Calculated properties

Si: the Si(001) surface with 2 Cl and 1 O added, structure ee4f2c was studied in PBEsol, where its E − E_start equals 0.12 eV.